DFT results

r²SCAN shifted to the HSE06 gap gives monoclinic BaPdPuS3 (P2_1/m, #11) a calculated onset–gap separation (E_onset − E_gap) of 0.23 eV and a threshold energy for direct absorption of 10 per micrometer of 1.16 eV. r²SCAN shifted to the HSE06 gap + SOC predicts that monoclinic Ca4BiAsI2 (P2/m, #10) has a calculated onset–gap separation (E_onset − E_gap) of 0.39 eV, a threshold energy for direct absorption of 10 per micrometer of 2.47 eV, a direct contribution to the absorption coefficient at 589 nm of 4.5 per μm and a maximum theoretical PV efficiency for a 0.5-micrometer-thick absorber (direct absorption only) of 23.5 %. r²SCAN+rVV10 shifted to the HSE06 gap predicts that monoclinic Ba3Ge2As4 (C2/c, #15) has a calculated onset–gap separation (E_onset − E_gap) of 0.28 eV, a threshold energy for direct absorption of 10 per micrometer of 1.80 eV, a direct contribution to the absorption coefficient at 589 nm of 16 per μm and a maximum theoretical PV efficiency for a 0.5-micrometer-thick absorber (direct absorption only) of 24.8 %. r²SCAN shifted to the HSE06 gap gives orthorhombic BaPuO4 (Pbcm, #57) a calculated onset–gap separation (E_onset − E_gap) of 0.03 eV, a threshold energy for direct absorption of 10 per micrometer of 2.58 eV, a direct contribution to the absorption coefficient at 589 nm of 0.00 per μm and a maximum theoretical PV efficiency for a 0.5-micrometer-thick absorber (direct absorption only) of 12.1 %. r²SCAN shifted to the HSE06 gap predicts that monoclinic Cs3RbMg2Pb2 (Pm, #6) has a calculated onset–gap separation (E_onset − E_gap) of 0.40 eV, a threshold energy for direct absorption of 10 per micrometer of 1.35 eV, a direct contribution to the absorption coefficient at 589 nm of 66 per μm and a maximum theoretical PV efficiency for a 0.5-micrometer-thick absorber (direct absorption only) of 4.8 %. r²SCAN shifted to the HSE06 gap predicts that BaPd4O8 (R-3m) has a calculated onset–gap separation (E_onset − E_gap) of 0.05 eV, a threshold energy for direct absorption of 10 per micrometer of 2.19 eV, a direct contribution to the absorption coefficient at 589 nm of 8.1 per μm and a maximum theoretical PV efficiency for a 0.5-micrometer-thick absorber (direct absorption only) of 28.8 %. r²SCAN+rVV10 shifted to the HSE06 gap predicts that monoclinic CsAcVS4 (P2_1/m, #11) has a calculated onset–gap separation (E_onset − E_gap) of 0.10 eV, a threshold energy for direct absorption of 10 per micrometer of 2.25 eV, a direct contribution to the absorption coefficient at 589 nm of 1.2 per μm and a maximum theoretical PV efficiency for a 0.5-micrometer-thick absorber (direct absorption only) of 20.7 %. r²SCAN+U shifted to the HSE06 gap predicts that rhombohedral Ac2NbVO6 (R-3, #148) has a calculated onset–gap separation (E_onset − E_gap) of 0.51 eV, a threshold energy for direct absorption of 10 per micrometer of 1.97 eV, a direct contribution to the absorption coefficient at 589 nm of 39 per μm and a maximum theoretical PV efficiency for a 0.5-micrometer-thick absorber (direct absorption only) of 13.5 %. r²SCAN+U shifted to the HSE06 gap predicts that Sr5MnFe4O10 (Fmmm) has a calculated onset–gap separation (E_onset − E_gap) of 0.74 eV, a threshold energy for direct absorption of 10 per micrometer of 1.72 eV, a direct contribution to the absorption coefficient at 589 nm of 2.5 per μm and a maximum theoretical PV efficiency for a 0.5-micrometer-thick absorber (direct absorption only) of 13.0 %. r²SCAN+rVV10 shifted to the HSE06 gap predicts that monoclinic ThSe3 (thorium triselenide) (P2_1/m, #11) has a calculated onset–gap separation (E_onset − E_gap) of 0.40 eV, a threshold energy for direct absorption of 10 per micrometer of 3.58 eV, a direct contribution to the absorption coefficient at 589 nm of 0.00 per μm and a maximum theoretical PV efficiency for a 0.5-micrometer-thick absorber (direct absorption only) of 10.8 %. r²SCAN+U shifted to the HSE06 gap predicts that orthorhombic CaTi2O(PO4)2 (Pnma, #62) has a calculated onset–gap separation (E_onset − E_gap) of 0.31 eV, a threshold energy for direct absorption of 10 per micrometer of 5.61 eV, a direct contribution to the absorption coefficient at 589 nm of 0.00 per μm and a maximum theoretical PV efficiency for a 0.5-micrometer-thick absorber (direct absorption only) of 6.5 %. r²SCAN shifted to the HSE06 gap predicts that rhombohedral CaHg2TeO6 (R-3, #148) has a calculated onset–gap separation (E_onset − E_gap) of 0.83 eV, a threshold energy for direct absorption of 10 per micrometer of 3.55 eV, a direct contribution to the absorption coefficient at 589 nm of 0.00 per μm and a maximum theoretical PV efficiency for a 0.5-micrometer-thick absorber (direct absorption only) of 3.1 %.